Computed values

compound, space group, case, functional, remark, E_form (EF at midgap) [eV]
ordered AgGaSe0.5S1.5, C2, "Si_Ga, in the growth that favours it most", r2SCAN with HSE06 band edges, -, 0.43
PbTiO3, C2/c, "Ti vacancy, site 4e at 0 0.7 0.25, in the growth that favours it most", r2SCAN with HSE06 band edges, -, 1.56
LaGaTe2, P2_1/m, "I_Te, site 2e at 0.7 0.25 0.42, in the growth that favours it most", r2SCAN+rVV10 with HSE06 band edges, -, 0.48
Sr3Ga2O6, I4/mmm, "Si_Ga, in the growth that favours it most", r2SCAN with HSE06 band edges, -, 0.57
ordered Cd0.5Zn0.5Te, Cm, "Al_Zn, site 2a at 0.75 0 0.25, in the growth that favours it most", r2SCAN+rVV10 with HSE06 band edges, -, 0.02
ordered ZnTe0.5Se0.5, P3m1, "Nd_Zn, site 1a at 0 0 0, in the growth that favours it most", r2SCAN+rVV10 with HSE06 band edges, -, 0.96
GeSi2As3, C2/m, "C_As, site 4i at 0.33 0 0.33, in the growth that favours it most", r2SCAN+rVV10 with HSE06 band edges, -, 2.00
SrCa2Te3, Immm, "La_Ca, in the growth that favours it most", r2SCAN+rVV10 with HSE06 band edges, further charges may be stable, -0.49
GaAlO3, Pna2_1, "Cr_Ga, site 4a at 0.18 0.15 0, in the growth that favours it most", r2SCAN with HSE06 band edges, -, 1.46
tetragonal ZrO2, -, "Mg_i, in the growth that favours it most", r2SCAN with HSE06 band edges, further charges may be stable, 0.10
ordered Sc0.25Al0.75N, Cm, "V_Al, site 2a at 0.24 0 0.9, in the growth that favours it most", r2SCAN with HSE06 band edges, -, 5.94
Li3SbO4, P2/c, "Tb_Li, site 2e at 0 0.07 0.25, in the growth that favours it most", r2SCAN with HSE06 band edges, -, 0.16